DFT results

1. SrAgBi [P-6m2]: HSE unit-cell volume (3 atoms) 94.15 Å³
2. Pb<sub>7</sub>O<sub>4</sub>(BO<sub>3</sub>)Br<sub>3</sub> [C2/c]: vdW-DF-cx unit-cell volume 3027 Å³, number of atoms in the cell 144
3. Ca<sub>2</sub>AlTaO<sub>6</sub> [P2<sub>1</sub>/c]: LDA unit-cell volume 213.4 Å³, number of formula units Z 2
4. 2H-TaSe<sub>2</sub> [P6<sub>3</sub>/mmc]: r2SCAN+rVV10 unit-cell volume (Z = 2) 133.6 Å³
5. ReWMo<sub>2</sub>Se<sub>8</sub> [Imm2]: r2SCAN+D3(BJ) unit-cell volume (Z = 2) 490.5 Å³, volume per atom 20.44 Å³
6. LiGaGeSe<sub>4</sub> [I-4]: r²SCAN unit-cell volume (14 atoms) 356.0 Å³, volume per atom 25.43 Å³
7. V<sub>3</sub>Fe<sub>3</sub>C [Fd-3m]: r²SCAN unit-cell volume (112 atoms) 1280 Å³
8. cubic SrTiO<sub>3</sub> [Pm-3m]: r²SCAN unit-cell volume 59.80 Å³, number of formula units Z 1, volume per atom 11.96 Å³
9. CdO [P4<sub>2</sub>/mmc]: MS0 unit-cell volume (4 atoms) 65.45 Å³, volume per atom 16.36 Å³
10. CoCrGeO<sub>6</sub> [P4<sub>2</sub>nm]: r2SCAN+U unit-cell volume 164.0 Å³, number of atoms in the cell 18
11. Zn<sub>3</sub>HgTe<sub>4</sub> [P-43m]: PET-OMAD-S (machine-learned potential) unit-cell volume 236.5 Å³, number of formula units Z 1, volume per atom 29.56 Å³
12. Cs<sub>2</sub>GeCl<sub>6</sub> [Fm-3m]: rev-vdW-DF2 unit-cell volume (36 atoms) 1060 Å³